## In2LiPd in Fm-3m
r2SCAN results
superconducting T_c for a Coulomb pseudopotential of 0.10: 0.38 K
superconducting T_c for a Coulomb pseudopotential of 0.16: 0.00 K

## Ti4MoIr3 in I4/mmm
r2SCAN results
superconducting T_c for a Coulomb pseudopotential of 0.10: 1.3 K
superconducting T_c for a Coulomb pseudopotential of 0.16: 0.33 K

## Ba2CuAu in Pmc21
r2SCAN results
superconducting T_c for a Coulomb pseudopotential of 0.10: 0.13 K
superconducting T_c for a Coulomb pseudopotential of 0.16: 0.00 K

## S2Sc3Si in Immm
r2SCAN results
superconducting T_c for a Coulomb pseudopotential of 0.10: 0.00 K
superconducting T_c for a Coulomb pseudopotential of 0.16: 0.00 K

## CMo4Ni2 in Fd-3m
r2SCAN results
superconducting T_c for a Coulomb pseudopotential of 0.10: 5.3 K
superconducting T_c for a Coulomb pseudopotential of 0.16: 2.3 K

## CRu3Sc in Pm-3m
r2SCAN results
superconducting T_c for a Coulomb pseudopotential of 0.10: 0.00 K
superconducting T_c for a Coulomb pseudopotential of 0.16: 0.00 K